Calculated properties

Within r²SCAN, NbPtB [#63] is found to have a DOS(E$_{F}$) of 0.37 per eV per atom.
La$_{2}$NiPt$_{3}$As$_{4}$ [#115] was studied in r²SCAN, where its DOS(E$_{F}$) equals 0.29 per eV per atom.
Within r²SCAN, Hf$_{3}$Zn$_{3}$Al [#44] is found to have a DOS(E$_{F}$) of 0.57 per eV per atom.
Within r²SCAN, Sr$_{2}$PdIn$_{3}$ [#8] is found to have a DOS(E$_{F}$) of 0.31 per eV per atom.
Sc2Cu2Zn [Immm] was studied in r²SCAN, where its DOS(E$_{F}$) equals 0.76 per eV per atom.
GdY2Mg3ZnGa2 [Amm2] was studied in r²SCAN, where its DOS(E$_{F}$) equals 0.39 per eV per atom.
Within r²SCAN, La$_{3}$Ag$_{9}$Zn$_{2}$ [#71] is found to have a DOS(E$_{F}$) of 0.54 per eV per atom.
Sr6Ga2N [P21/c] was studied in r²SCAN, where its DOS(E$_{F}$) equals 0.17 per eV per atom.